Simulation summary

crystal & symmetry & case & functional & remark & result & lab value \\
\hline
L12 FePd3 & Pm-3m & - & r²SCAN+DMFT at 600 K with a fixed double counting & - & DMFT magnetic-ion character of the band-edge states (lesser of the two edge values, 0 if there is no gap or a broad band defines it) 0.00 % & - \\
hexagonal Pd$_{2}$Si (dipalladium silicide) & P$\bar{6}$2m & Nb at infinite dilution & r²SCAN & it replaces Pd; with a chemical potential of -1.02 eV for the replaced atom & solution energy relative to the elemental solute -0.21 eV & - \\
tetragonal strontium iridium nitride Sr$_{2}$IrN$_{2}$ & I4/mmm & - & r²SCAN & - & CIELAB lightness L* 59; a* 2; colour coordinate b* -17; CIELAB chroma 17 & - \\
triclinic C$_{12}$H$_{8}$CdN$_{2}$O$_{5}$ & P$\bar{1}$ & - & r²SCAN+rVV10 & - & hydrostatic pressure coefficient of the energy gap -80.4 meV/GPa; calculated volume deformation potential of the band gap a$_{V}$ 2.16 eV; calculated direct band gap deformation potential ∂E$_{g}$,dir/∂ln V 2.19 eV; incompressibility K 26.9 GPa & - \\
rhombohedral Al$_{8}$As$_{5}$Sb$_{3}$ & R3m & - & PET-OMAD-S (machine-learned potential) & without LO-TO splitting & top zone-centre optical mode 364 cm⁻¹ & - \\
CaNi4Sn12 & Im-3 & - & r²SCAN & - & calculated E$_{gap}$ with SO coupling 0.00 eV & - \\
non-crystalline aluminum-hafnium-oxygen (25 at.% Al, 12.5 at.% Hf and 62.5 at.% O) & - & ruthenium-for-aluminum substitution (RuAl) & HSE & this method missed its lab check; a learned potential made the glass; only 3 of 6 sites gave a value; often inside a band & standard deviation of the vertical +2 → +3 trap level above the valence band edge, taken over sites 0.01 eV & - \\
tetragonal lithium silver manganese iodide LiAgMnI$_{4}$ & I$\bar{4}$ & - & r²SCAN+U+rVV10 & - & vibrational contribution to the free energy at 50 K 18 meV per atom; vibrational contribution to the free energy at 100 K 9 meV per atom; vibrational contribution to the free energy at 200 K -25 meV per atom; vibrational contribution to the free energy at 298 K -70 meV per atom; vibrational contribution to the free energy at 600 K -252 meV per atom; vibrational contribution to the free energy at 1000 K -553 meV per atom & - \\
Cd2Mg3S3Se2 & Imm2 & - & GGA-PBEsol & - & electron effective mass m* 0.18 m₀ & - \\
NiAs-type aluminium arsenide & P6$_{3}$/mmc & - & r²SCAN & - & bulk modulus K 93 GPa & bulk modulus = 73 GPa (NiAs type, high-pressure phase, extrapolated to zero pressure, EDXD) \\
Sc4GaSe2S & P2/m & - & r²SCAN & - & elastic tensor component C$_{46}$ 20.0 GPa & - \\
tetragonal intermetallic FeRh$_{2}$Ir$_{5}$ & I4/mmm & - & r²SCAN & - & mean atomic volume 13.9 A^3/atom & - \\
film of Re$_{3}$Ti on amorphous alumina & - & - & r²SCAN & a learned potential made the glass & Φ$_{m}$ of the separated electrode 3.74 eV; work per unit area to separate the interface without relaxation 2.87 J m⁻² & - \\
monoclinic silver gallium zirconium oxide AgGa$_{2}$ZrO$_{6}$ & P2$_{1}$/m & - & r²SCAN & - & calculated VBM–CBM gap 0.00 eV & - \\
(100) FeB-type zirconium monogermanide surface & - & terminated by Ge over Zr & r²SCAN & - & direction-averaged surface stress (tensile positive) 2.0 N/m & - \\
monoclinic cesium zinc bromide CsZnBr$_{3}$ & C2/m & - & r²SCAN+rVV10 & - & elastic tensor component C$_{11}$ 16.4 GPa; elastic tensor component C$_{12}$ 10.3 GPa; elastic tensor component C$_{13}$ 8.9 GPa; elastic tensor component C$_{22}$ 25.5 GPa; elastic tensor component C$_{23}$ 12.5 GPa; elastic tensor component C$_{33}$ 19.3 GPa & - \\
orthorhombic strontium copper oxide SrCu$_{2}$O$_{3}$ & Cmmm & neutral strontium vacancy (VSr), Sr-rich growth conditions & r²SCAN & - & ΔE$_{f}$ without atomic relaxation 8.39 eV; net moment change 0.0 μ_B & - \\
orthorhombic TiF$_{4}$ (titanium(IV) fluoride) & Pnma & - & r²SCAN+rVV10 & - & elastic tensor component C$_{11}$ 28.7 GPa; elastic tensor component C$_{12}$ 9.4 GPa; elastic tensor component C$_{13}$ 14.4 GPa; elastic tensor component C$_{22}$ 261 GPa; elastic tensor component C$_{23}$ 6.8 GPa; elastic tensor component C$_{33}$ 33.5 GPa & - \\
double perovskite Nd$_{2}$CoMnO$_{6}$ & - & - & r²SCAN+U & - & number of electrons in occupied 2p states per O atom 5.0; occupied O 2p band center relative to the valence band maximum -2.94 eV & - \\
Pd2InAl & P21 & - & r²SCAN & - & interband part of Im ε(ω) at a photon energy of 0.5 eV 36; interband part of Im ε(ω) at a photon energy of 0.75 eV 51; interband part of Im ε(ω) at a photon energy of 1 eV 27; interband part of Im ε(ω) at a photon energy of 1.25 eV 27; interband part of Im ε(ω) at a photon energy of 1.5 eV 27; interband part of Im ε(ω) at a photon energy of 2 eV 18 & - \\
Ru5AlSi4 & P4/mmm & - & r²SCAN & - & bulk modulus K 266 GPa & - \\
KCa2NpBr8 & P2/m & - & r²SCAN+rVV10 & - & magnetic moment 0.00 μB/atom & - \\
half-Heusler ScPtSb & - & - & r²SCAN & - & average on-site force constant of Sc 141 N/m; average on-site force constant of Pt 142 N/m; average on-site force constant of Sb 164 N/m & - \\
TiMnIr2 & Fm-3m & - & r²SCAN & - & nearest-neighbour Mn–Ir distance 2.66 angstrom; nearest-neighbour Ti–Ir distance 2.66 angstrom & - \\
rhombohedral barium calcium zinc silicide BaCa$_{2}$Zn$_{2}$Si$_{2}$ & R$\bar{3}$m & - & r²SCAN & - & electric field gradient V$_{zz}$ at Si -1.43 ×10²¹ V/m²; asymmetry parameter of the electric field gradient at Si 0.00 & - \\
Cu3CrTe3S & R3m & - & r²SCAN & - & unscreened plasma frequency 1.67 eV; RMS Fermi velocity 3.15 ×10⁵ m/s; product of electrical resistivity ρ and carrier mean free path λ 57.1 ×10⁻¹⁶ Ω m²; lowest free-carrier plasma energy 1.65 eV; maximum plasma frequency 1.69 eV; product of resistivity and electron mean free path along the most favourable axis 56.9 ×10⁻¹⁶ Ω m² & - \\
monoclinic La$_{2}$PN & P2/c & - & r²SCAN & - & hydrostatic pressure coefficient of the energy gap -54.9 meV/GPa; calculated volume deformation potential of the band gap a$_{V}$ 2.97 eV; calculated direct band gap deformation potential ∂E$_{g}$,dir/∂ln V 2.80 eV; incompressibility K 54.0 GPa & - \\
tetragonal yttrium platinum germanide YPt$_{6}$Ge & P4/mmm & - & r²SCAN & - & average Bader charge of Y 1.81 e; average Bader charge of Pt -0.43 e; average Bader charge of Ge 0.80 e & - \\
olivine-type LiMgAsO$_{4}$ & - & - & r²SCAN & - & electron effective mass along [001] 0.49 m₀; m$_{e}$* along a 0.53 m₀; b-axis electron effective mass 0.54 m₀ & - \\
YbCo2 & Fd-3m & - & HSE & - & calculated VBM–CBM gap 0.00 eV & - \\
cubic hafnium nickel germanide HfNiGe & F$\bar{4}$3m & - & r²SCAN & - & elastic tensor component C$_{11}$ 275 GPa; elastic tensor component C$_{12}$ 98.3 GPa; elastic tensor component C$_{44}$ 96.2 GPa & - \\
Y3In3USe8 & R-3m & - & HSE & - & calculated VBM–CBM gap 1.12 eV & - \\